ZnSnF₄ [P-1] by hybrid DFT (HSE06) => theoretical minimum direct energy gap 4.47 eV, density 5.02 g/cm³, decomposition energy (negative if stable) 28 meV/atom
Cs₂MgU₂Se₆ [C2/m] by hybrid DFT (HSE06) => theoretical minimum direct energy gap 2.06 eV
BaPt(AsO₄)₂ [P-3] by hybrid DFT (HSE06) => theoretical minimum direct energy gap 4.31 eV, theoretical E_gap with SO coupling 4.25 eV, theoretical lowest direct bandgap including spin-orbit interaction 4.28 eV
TbCoSc₆I₁₂ [R-3] by hybrid DFT (HSE06) (remark: 4f levels left out) => theoretical minimum direct energy gap 1.08 eV, theoretical E_gap with SO coupling 1.02 eV
GaAl₄Sb₅ [Imm2] by hybrid DFT (HSE06) => theoretical minimum direct energy gap 1.79 eV, theoretical E_gap with SO coupling 1.35 eV; vs observed: Al0.8Ga0.2Sb (alloy, F-43m): band gap 1.49 eV (300 K, cast ingot, p-type 8.6e17 to 2.8e18 cm-3, optical)
Ca₂In₂O₅ [Ima2] by hybrid DFT (HSE06) => theoretical minimum direct energy gap 2.38 eV, theoretical E_gap with SO coupling 2.38 eV
Ce₂SiS₅ [P2₁/c] by hybrid DFT (HSE06) => theoretical minimum direct energy gap 3.36 eV; vs observed: band gap 2.34 eV (monoclinic)
Tl2SeCl2F4 [I4/mmm] by hybrid DFT (HSE06) => theoretical minimum direct energy gap 3.61 eV, theoretical E_gap with SO coupling 3.51 eV, theoretical lowest direct bandgap including spin-orbit interaction 3.59 eV
C₄H₆N₆O₅ [P2₁] by hybrid DFT (HSE06) => theoretical minimum direct energy gap 3.35 eV, theoretical E_gap with SO coupling 3.35 eV
LiBi₃O₄I₂ [Amm2] by hybrid DFT (HSE06) => theoretical minimum direct energy gap 3.17 eV, theoretical E_gap with SO coupling 1.94 eV, theoretical lowest direct bandgap including spin-orbit interaction 2.22 eV
Cu₂GeTeS₂ [Cc] by hybrid DFT (HSE06) => theoretical minimum direct energy gap 0.51 eV
RbH₂PO₃Se [Cm] by hybrid DFT (HSE06) => theoretical minimum direct energy gap 5.17 eV, theoretical E_gap with SO coupling 5.00 eV, theoretical lowest direct bandgap including spin-orbit interaction 5.05 eV
Nb₂VS₆ [C2/m] by hybrid DFT (HSE06) => theoretical minimum direct energy gap 0.27 eV
CrO(PO₄) [P4/n] by r2SCAN+U+rVV10 => theoretical minimum direct energy gap 1.85 eV
TlFeTeO₆ [P-31c] by hybrid DFT (HSE06) => theoretical minimum direct energy gap 1.91 eV, theoretical E_gap with SO coupling 1.92 eV
CuP₃O₉ [P2₁2₁2₁] by hybrid DFT (HSE06) => theoretical minimum direct energy gap 2.47 eV
AgIn(SeO₃)₂ [Pnma] by hybrid DFT (HSE06) => theoretical minimum direct energy gap 4.70 eV, theoretical E_gap with SO coupling 4.62 eV
Ba₂YUO₆ [I4/m] by r2SCAN+U => theoretical minimum direct energy gap 2.74 eV, theoretical E_gap with SO coupling 2.53 eV
Ba₃Ce₂(CO₃)₅F₂ [C2/m] by hybrid DFT (HSE06) => theoretical minimum direct energy gap 4.71 eV
C5H5BrCuN3O2 [P21/c] by hybrid DFT (HSE06) => theoretical minimum direct energy gap 1.75 eV, theoretical E_gap with SO coupling 1.71 eV
Li₆NiFe(CO₃)₂(PO₄)₂ [Pm] by r2SCAN+U => theoretical minimum direct energy gap 2.69 eV
RbGaPaBr6 [P-31c] by r2SCAN+rVV10 => theoretical minimum direct energy gap 1.28 eV, theoretical E_gap with SO coupling 1.03 eV
SrCaSb [I4/mmm] by hybrid DFT (HSE06) => theoretical minimum direct energy gap 0.73 eV, theoretical E_gap with SO coupling 0.59 eV, theoretical lowest direct bandgap including spin-orbit interaction 0.74 eV
C15H14Cl2CuN6O2 [P-1] by hybrid DFT (HSE06) => theoretical minimum direct energy gap 3.14 eV
Ba₂ZrW₂N₆ [R-3m] by hybrid DFT (HSE06) => theoretical minimum direct energy gap 2.32 eV, theoretical E_gap with SO coupling 1.76 eV, theoretical lowest direct bandgap including spin-orbit interaction 2.30 eV
Na₅Fe₂(CO₃)₂(PO₄)₂ [Pm] by hybrid DFT (HSE06) => theoretical minimum direct energy gap 1.23 eV
marcasite-type OsP₂, at the r²SCAN equilibrium geometry by G0W0@PBE => theoretical minimum direct energy gap 1.44 eV
Sr2Ge2S5 [P21/c] by hybrid DFT (HSE06) => theoretical minimum direct energy gap 3.14 eV, theoretical E_gap with SO coupling 3.12 eV
C₄H₇N₅O [P-1] by hybrid DFT (HSE06) => theoretical minimum direct energy gap 4.18 eV, theoretical E_gap with SO coupling 3.85 eV
YAgSnS₃ [Pnma] by hybrid DFT (HSE06) => theoretical minimum direct energy gap 2.31 eV, theoretical E_gap with SO coupling 2.26 eV, theoretical lowest direct bandgap including spin-orbit interaction 2.28 eV
K₃Ni₃GeTa₃O₁₇ [P3m1] by hybrid DFT (HSE06) => theoretical minimum direct energy gap 2.11 eV
Ba2LuFeO6 [Fm-3m] by hybrid DFT (HSE06) => theoretical minimum direct energy gap 2.31 eV